Simulation summary

Within HSE, oxygen substituting for selenium in Se2 Si1 (space group I-42d, no. 122) is found to have a (-2/0) charge transition level above the VBM of 3.19 eV and a (-2/0) charge transition level below the CBM of 0.08 eV.